crystal & space group & theory & result \\
\hline
Ag2AuTe2 & C2/m & r2SCAN+rVV10 & number of electrons in occupied 5p states per Te atom 4.5; centre of gravity of the occupied Te 5p states with respect to the Fermi energy -3.27 eV \\
BaCoCm2S5 & I4/mcm & r2SCAN & number of electrons in occupied 5p states per Ba atom 6.0; occupied Ba 5p band center relative to the valence band maximum -12.66 eV; number of electrons in occupied 3d states per Co atom 7.4; occupied Co 3d band center relative to the valence band maximum -2.63 eV; Cm 6d electron count per atom (filled states) 1.9; Cm 5f electron count per atom (filled states) 7.1 \\
Ca3InBi2N & Immm & r2SCAN+rVV10 & number of electrons in occupied 6p states per Bi atom 4.5; centre of gravity of the occupied Bi 6p states with respect to the Fermi energy -1.61 eV; number of electrons in occupied 2p states per N atom 4.6; centre of gravity of the occupied N 2p states with respect to the Fermi energy -2.30 eV \\
Na3Pa2TaN6 & C2/m & r2SCAN & number of electrons in occupied 2p states per N atom 4.0; occupied N 2p band center relative to the valence band maximum -2.00 eV \\
SrMg2ZnSn & I4mm & r2SCAN & number of electrons in occupied 3d states per Zn atom 10; centre of gravity of the occupied Zn 3d states with respect to the Fermi energy -7.25 eV; number of electrons in occupied 5s states per Sn atom 1.7; centre of gravity of the occupied Sn 5s states with respect to the Fermi energy -7.21 eV; number of electrons in occupied 5p states per Sn atom 4.4; centre of gravity of the occupied Sn 5p states with respect to the Fermi energy -1.83 eV \\
C5H5ClNO4Re & P2_1/c & r2SCAN+rVV10 & number of electrons in occupied 2p states per C atom 2.7; occupied C 2p band center relative to the valence band maximum -4.56 eV; number of electrons in occupied 2p states per O atom 4.7; occupied O 2p band center relative to the valence band maximum -1.96 eV; number of electrons in occupied 3p states per Cl atom 5.0; occupied Cl 3p band center relative to the valence band maximum -2.61 eV \\
NbRuRhGa & I-4m2 & r2SCAN & number of electrons in occupied 4s states per Ga atom 1.1; centre of gravity of the occupied Ga 4s states with respect to the Fermi energy -7.62 eV; number of electrons in occupied 4p states per Ga atom 2.3; centre of gravity of the occupied Ga 4p states with respect to the Fermi energy -3.89 eV \\
Pd4BBi & C2/c & r2SCAN & number of electrons in occupied 6p states per Bi atom 3.0; centre of gravity of the occupied Bi 6p states with respect to the Fermi energy -3.94 eV \\